{"compound": "barium lanthanum cobalt arsenide (BaLaCo4As4)", "space_group": "P4/mmm, tetragonal", "method": "r²SCAN", "volume of the unit cell (Z = 1) [Å³]": 186.0}
{"compound": "tin tungsten oxide (Sn3WO6)", "space_group": "C2/m, monoclinic", "method": "HSE06", "volume of the unit cell [Å³]": 698.4, "number of atoms in the cell": 40}
{"compound": "CuAlGaS3Br", "space_group": "Cm, monoclinic", "method": "PET-MAD-S 1.6 (machine-learned potential)", "volume of the unit cell (Z = 2) [Å³]": 301.3, "volume per atom [Å³]": 21.52}
{"compound": "PdCdInZn intermetallic", "space_group": "P4mm, tetragonal", "method": "PBEsol", "volume of the unit cell [Å³]": 70.08, "number of formula units Z": 1}
{"compound": "barium strontium calcium oxide (BaSr2Ca2O5)", "space_group": "C2/m, monoclinic", "method": "r²SCAN", "volume of the unit cell [Å³]": 332.1, "number of atoms in the cell": 20, "volume per atom [Å³]": 16.60}
{"compound": "La2Ni4Si3Ge", "space_group": "Amm2, orthorhombic", "method": "PBEsol", "volume of the unit cell [Å³]": 322.5, "number of formula units Z": 2, "volume per atom [Å³]": 16.13}
{"compound": "Li7BeB3N6", "space_group": "C2, monoclinic", "method": "r2SCAN+rVV10", "volume of the unit cell (34 atoms) [Å³]": 314.2, "volume per atom [Å³]": 9.240}
{"compound": "Li2Ba2LaN3", "space_group": "P3m1", "method": "rev-vdW-DF2", "volume of the unit cell [Å³]": 160.1, "number of atoms in the cell": 8, "volume per atom [Å³]": 20.01}
{"compound": "Pb4SSe2Te", "space_group": "I-42m, tetragonal", "method": "LDA", "volume of the unit cell [Å³]": 615.8, "number of atoms in the cell": 16}
{"compound": "rock-salt potassium fluoride", "method": "PBE+D3(BJ)", "volume of the unit cell [Å³]": 152.9, "number of atoms in the cell": 8}
{"compound": "Au8Zn2In intermetallic", "space_group": "C2/m, monoclinic", "method": "r²SCAN", "volume of the unit cell (22 atoms) [Å³]": 380.3}
{"compound": "In3AlP2Sb2", "space_group": "Amm2, orthorhombic", "method": "r²SCAN", "volume of the unit cell (16 atoms) [Å³]": 459.5, "volume per atom [Å³]": 28.72}